| Formula | Symmetry | Functional | Remark | Result |
|---|---|---|---|---|
| ZrS2 | P63mc | HSE06+SOC | - | conductivity-to-relaxation-time ratio (undoped, a direction, 900 K) 0.00045 ×10¹⁸ per Ω m s; intrinsic electrical conductivity in the c direction divided by the relaxation time at 900 K 0.00036 ×10¹⁸ per Ω m s |
| Hg3SeS2 | Cc | r²SCAN+SOC | The undoped crystal's own electrons and holes change the coefficient by 10 μV/K or more up to 10¹⁹ per cm³ at 300 K, up to 10²⁰ at 600 K and up to 10²⁰ at 900 K, and the second set's often at heavier doping and lower temperature too. Those values, of which some even have their sign reversed, hang on the overlap, and on giving electrons and holes the same relaxation time. r2SCAN can close a real gap | undoped electrical conductivity over relaxation time along the third principal axis at 300 K 0.85 ×10¹⁸ per Ω m s; undoped electrical conductivity over relaxation time along the third principal axis at 600 K 2.2 ×10¹⁸ per Ω m s; undoped electrical conductivity over relaxation time along the third principal axis at 900 K 3.9 ×10¹⁸ per Ω m s |